First-principles data

YMn2GeC (Cmcm) by r2SCAN (remark: metallic, and in good metals electrons carry most of the heat) -> bulk over shear modulus 1.40, longitudinal sound speed 5.52 km/s, transverse sound speed 3.34 km/s, mean sound speed 3.69 km/s, Debye temperature 445 K, minimum lattice thermal conductivity 1.1 W/(m K)
Au2(Se6)(AsF6)2 (P-1) by r2SCAN+rVV10 -> bulk over shear modulus 2.78, longitudinal sound speed 2.79 km/s, transverse sound speed 1.38 km/s, mean sound speed 1.55 km/s, Debye temperature 179 K, minimum lattice thermal conductivity 0.47 W/(m K)
C14H16N2S (#2) by r2SCAN+rVV10 -> bulk over shear modulus 1.82, longitudinal sound speed 3.60 km/s, transverse sound speed 2.03 km/s, mean sound speed 2.25 km/s, Debye temperature 321 K, minimum lattice thermal conductivity 0.97 W/(m K)
MgRh2 (#194) by r2SCAN (remark: metallic, and in good metals electrons carry most of the heat) -> bulk over shear modulus 2.94, longitudinal sound speed 5.51 km/s, transverse sound speed 2.66 km/s, mean sound speed 2.99 km/s, Debye temperature 356 K, minimum lattice thermal conductivity 0.96 W/(m K)
Mg2RhCu3 (R-3m) by r2SCAN (remark: metallic, and in good metals electrons carry most of the heat) -> bulk over shear modulus 2.49, longitudinal sound speed 5.30 km/s, transverse sound speed 2.71 km/s, mean sound speed 3.04 km/s, Debye temperature 371 K, minimum lattice thermal conductivity 1.0 W/(m K)
zircon-type EuVO4 by r2SCAN -> bulk over shear modulus 2.70, longitudinal sound speed 5.91 km/s, transverse sound speed 2.94 km/s, mean sound speed 3.30 km/s, Debye temperature 409 K, minimum lattice thermal conductivity 1.1 W/(m K)
BaSiAs3 (#1) by r2SCAN+rVV10 (remark: metallic, and in good metals electrons carry most of the heat) -> bulk over shear modulus 2.08, longitudinal sound speed 3.33 km/s, transverse sound speed 1.80 km/s, mean sound speed 2.01 km/s, Debye temperature 199 K, minimum lattice thermal conductivity 0.42 W/(m K)
Sc7Cu2Te2 (#44) by r2SCAN (remark: metallic, and in good metals electrons carry most of the heat) -> bulk over shear modulus 1.85, longitudinal sound speed 5.17 km/s, transverse sound speed 2.90 km/s, mean sound speed 3.22 km/s, Debye temperature 342 K, minimum lattice thermal conductivity 0.77 W/(m K)
Hf3RhIr2 (#123) by r2SCAN (remark: metallic, and in good metals electrons carry most of the heat) -> bulk over shear modulus 3.99, longitudinal sound speed 4.14 km/s, transverse sound speed 1.79 km/s, mean sound speed 2.03 km/s, Debye temperature 233 K, minimum lattice thermal conductivity 0.64 W/(m K)
AgBiO2 (#194) by r2SCAN -> bulk over shear modulus 5.36, longitudinal sound speed 3.95 km/s, transverse sound speed 1.53 km/s, mean sound speed 1.73 km/s, Debye temperature 196 K, minimum lattice thermal conductivity 0.56 W/(m K)
SrAuBi (P63/mmc) by r2SCAN+rVV10 (remark: metallic, and in good metals electrons carry most of the heat) -> bulk over shear modulus 1.99, longitudinal sound speed 2.99 km/s, transverse sound speed 1.64 km/s, mean sound speed 1.83 km/s, Debye temperature 177 K, minimum lattice thermal conductivity 0.37 W/(m K)
Sr3Mg2Zn4 (#12) by r2SCAN (remark: metallic, and in good metals electrons carry most of the heat) -> bulk over shear modulus 3.13, longitudinal sound speed 3.33 km/s, transverse sound speed 1.57 km/s, mean sound speed 1.77 km/s, Debye temperature 175 K, minimum lattice thermal conductivity 0.40 W/(m K)
Rb4MgBr6 (#167) by r2SCAN+rVV10 -> bulk over shear modulus 1.70, longitudinal sound speed 2.89 km/s, transverse sound speed 1.66 km/s, mean sound speed 1.84 km/s, Debye temperature 168 K, minimum lattice thermal conductivity 0.32 W/(m K)
FeAlGe (#131) by r2SCAN (remark: metallic, and in good metals electrons carry most of the heat) -> bulk over shear modulus 1.43, longitudinal sound speed 5.95 km/s, transverse sound speed 3.58 km/s, mean sound speed 3.96 km/s, Debye temperature 477 K, minimum lattice thermal conductivity 1.2 W/(m K)
Mn3NiRh12 (#123) by r2SCAN (remark: metallic, and in good metals electrons carry most of the heat) -> bulk over shear modulus 1.91, longitudinal sound speed 5.86 km/s, transverse sound speed 3.25 km/s, mean sound speed 3.62 km/s, Debye temperature 452 K, minimum lattice thermal conductivity 1.2 W/(m K)
UAl3C3 (#194) by r2SCAN (remark: metallic, and in good metals electrons carry most of the heat) -> bulk over shear modulus 1.29, longitudinal sound speed 7.17 km/s, transverse sound speed 4.42 km/s, mean sound speed 4.88 km/s, Debye temperature 626 K, minimum lattice thermal conductivity 1.7 W/(m K)
HfTaCAs (#186) by r2SCAN (remark: metallic, and in good metals electrons carry most of the heat) -> bulk over shear modulus 1.50, longitudinal sound speed 5.61 km/s, transverse sound speed 3.34 km/s, mean sound speed 3.69 km/s, Debye temperature 447 K, minimum lattice thermal conductivity 1.1 W/(m K)
Ca2LaSiN (#123) by r2SCAN (remark: metallic, and in good metals electrons carry most of the heat) -> bulk over shear modulus 1.28, longitudinal sound speed 6.19 km/s, transverse sound speed 3.83 km/s, mean sound speed 4.23 km/s, Debye temperature 442 K, minimum lattice thermal conductivity 0.95 W/(m K)
AuNbF10 (#2) by r2SCAN+rVV10 -> bulk over shear modulus 1.98, longitudinal sound speed 2.28 km/s, transverse sound speed 1.25 km/s, mean sound speed 1.39 km/s, Debye temperature 171 K, minimum lattice thermal conductivity 0.45 W/(m K)
Hf3Nb2Ge3 (#193) by r2SCAN (remark: metallic, and in good metals electrons carry most of the heat) -> bulk over shear modulus 2.19, longitudinal sound speed 4.85 km/s, transverse sound speed 2.58 km/s, mean sound speed 2.89 km/s, Debye temperature 327 K, minimum lattice thermal conductivity 0.81 W/(m K)
Sc5In2Al (#139) by r2SCAN (remark: metallic, and in good metals electrons carry most of the heat) -> bulk over shear modulus 1.89, longitudinal sound speed 5.13 km/s, transverse sound speed 2.86 km/s, mean sound speed 3.18 km/s, Debye temperature 337 K, minimum lattice thermal conductivity 0.76 W/(m K)
Yb(SeO3)F (#14) by r2SCAN -> bulk over shear modulus 1.48, longitudinal sound speed 4.48 km/s, transverse sound speed 2.67 km/s, mean sound speed 2.96 km/s, Debye temperature 373 K, minimum lattice thermal conductivity 0.98 W/(m K)
Mg3MoN4 (C2/m) by r2SCAN -> bulk over shear modulus 1.83, longitudinal sound speed 7.15 km/s, transverse sound speed 4.02 km/s, mean sound speed 4.48 km/s, Debye temperature 579 K, minimum lattice thermal conductivity 1.6 W/(m K)
ZrRuTe (F-43m) by r2SCAN -> bulk over shear modulus 2.26, longitudinal sound speed 5.30 km/s, transverse sound speed 2.80 km/s, mean sound speed 3.13 km/s, Debye temperature 339 K, minimum lattice thermal conductivity 0.80 W/(m K)